Computed values

DFT-HSE06 run on melt-quenched amorphous Nb₂O₅, missing oxygen atom, mean over sites, Fermi level at the valence band's top, against O2 molecules (remark: this method failed its lab check; a learned potential made the glass; the carrier often lies away from the defect) finished: formation energy of the 0 charge state = 3.84 eV